## Sc<sub>8</sub>P<sub>3</sub>NSe<sub>3</sub> (R-3m, No. 166)
DFT-r2SCAN results
density of states at the Fermi level: 0.53 per eV per atom

## Sc<sub>4</sub>RuIn (C2/c, No. 15)
DFT-r2SCAN results
density of states at the Fermi level: 0.97 per eV per atom

## Hf<sub>3</sub>Zr<sub>3</sub>MnSn<sub>2</sub> (P-62m, No. 189)
DFT-r2SCAN results
density of states at the Fermi level: 0.80 per eV per atom

## AgGaAl<sub>4</sub> (P2<sub>1</sub>/m, No. 11)
DFT-r2SCAN results
density of states at the Fermi level: 0.36 per eV per atom